First-principles data

La2BiO5 (space group P21/c) / r2SCAN / electron occupation of the 6p subshell per bismuth atom: 1.3 / barycentre of the filled part of the Bi 6p band referenced to the Fermi energy: -4.48 eV / electron occupation of the 2p subshell per oxygen atom: 4.8 / barycentre of the filled part of the O 2p band referenced to the Fermi energy: -2.67 eV
Y4Ir3Ge (space group Pmm2) / r2SCAN / electron occupation of the 4d subshell per yttrium atom: 2.0 / barycentre of the filled part of the Y 4d band referenced to the Fermi energy: -2.24 eV / electron occupation of the 5d subshell per iridium atom: 8.2 / barycentre of the filled part of the Ir 5d band referenced to the Fermi energy: -2.36 eV / electron occupation of the 4s subshell per germanium atom: 1.4 / barycentre of the filled part of the Ge 4s band referenced to the Fermi energy: -8.95 eV
Ni4Cu14Be16TlBi (space group P4mm) / PBEsol / density ρ: 7.30 g/cm³ / E_hull (compound itself excluded from the hull): 37 meV per atom / N(EF): 0.34 per eV per atom
RbUO2(NO3)3 (space group R-3c) / r2SCAN / specific heat cv at 298 K: 0.480 J g⁻¹ K⁻¹